crystal	symmetry	method	maximum longitudinal piezoelectric stress coefficient [C m⁻²]	max. longitudinal piezo coefficient d [pC/N]	highest shear-mode piezoelectric charge coefficient [pC/N]	unsigned hydrostatic piezo coefficient d_h [pC/N]	longitudinal piezoelectric g constant maximised over direction [mV m/N]	(k_t²)_max [%]
orthorhombic CdSeTe₄Zn₄	No. 44	r2SCAN+rVV10 and r2SCAN	0.01	0.2	0.4	0.1	1.9	0.0
rhombohedral AgPSi	No. 160	r²SCAN	0.25	3.2	7.7	0.2	29.0	0.2
hexagonal AlCOY	No. 186	r²SCAN	1.98	9.8	10.9	1.9	64.2	9.6
orthorhombic B₂Se₆Sr	No. 36	r2SCAN+rVV10 and r2SCAN	0.21	10.0	11.2	2.4	155	2.1
NaGe3P3	Pmc21	r²SCAN	0.35	9.7	14.3	1.3	95.9	2.3
Ca3Lu4O9	R3	r²SCAN	0.47	5.0	10.3	0.5	35.6	0.8
orthorhombic CdSeO₄ (cadmium selenate)	No. 31	r²SCAN	0.86	18.0	34.8	13.1	178	11.7
half-Heusler PdSnZr	-	r²SCAN	0.12	0.9	1.6	0.0	4.6	0.0
monoclinic AlPO₄ (aluminum phosphate)	No. 4	r²SCAN	0.13	2.6	6.9	1.0	74.8	1.0
rhombohedral CaO₆SnY₂	No. 146	r²SCAN	0.78	4.4	3.8	4.6	35.8	2.9
orthorhombic MgS₄Y₂	No. 36	r²SCAN	0.18	1.3	3.1	2.0	8.6	0.2